Compound & Symmetry & Theory & Result \\
\hline
Fe$_4$Ta$_4$Si$_7$ & #139 & r2SCAN & intermediate principal plasma energy normalized to the largest 0.84; integrated solar absorptance A$_{sol}$ of an optically flat surface 45 %; visible light transmittance of a film 200 nm thick 0.00 %; plasmonic figure of merit −ε′/ε″ at 555 nm 0.00; reflectivity at 555 nm 50 %; 555 nm reflectivity contrast between light polarizations 1 points \\
orthorhombic Ho3 Sn1 Te2 & Immm, #71 & r2SCAN & intermediate principal plasma energy normalized to the largest 0.94; integrated solar absorptance A$_{sol}$ of an optically flat surface 60 %; visible light transmittance of a film 10 nm thick 39 %; plasmonic figure of merit −ε′/ε″ at 633 nm 0.00; reflectivity at 633 nm 37 %; 633 nm reflectivity contrast between light polarizations 3 points \\